Calculated properties

With r²SCAN, we obtain for LaSnF7 (P21/c) a magnetic moment of 0.00 μB/atom.